Q: What does DFT-r2SCAN give for Y2ScZnO in P4/mmm?
A: The E_f is -1.42 eV/atom.

Q: What does DFT-r2SCAN give for Cr3Fe3Si2B in P-62m?
A: The E_f is -0.15 eV/atom.

Q: What does DFT-r2SCAN give for Y31RuAg32 in Im-3m?
A: The E_f is -0.30 eV/atom.

Task: estimate the DFT-r2SCAN result for YCu2P2 in P-3m1.
Answer: E_f -0.84 eV/atom

Q: What does DFT-r2SCAN give for a randomly substituted solid solution of Mg0.75Zr0.25 in P6_3/mmc?
A: The E_f is 0.06 eV/atom.

Experiment gives PdAl (phase not stated) a formation enthalpy of -185 kJ/mol, or -0.958 eV/atom.
Q: What does optB86b-vdW give for B2 PdAl in Pm-3m?
A: The E_f is -0.87 eV/atom.

Task: estimate the SCAN result for Mg2Zn3Se5 in Imm2 (remark: doubtful: it includes the strain energy of another functional's geometry).
Answer: E_f -1.03 eV/atom

Task: estimate the DFT (LDA) result for Y3PdAg2 in P-3m1.
Answer: E_f -0.53 eV/atom

Q: What does r²SCAN+rVV10 give for Cu2Hg2SnSe5 in C2?
A: The E_f is -0.30 eV/atom.

Task: estimate the MS1 result for Lu4FeZn3 in P4/mmm.
Answer: E_f -0.28 eV/atom

Q: What does DFT-r2SCAN give for RbNa6SbO6 in R-3m?
A: The E_f is -1.56 eV/atom.

Task: estimate the DFT-r2SCAN result for BaPtAu3 in P6_3/mmc.
Answer: E_f -0.53 eV/atom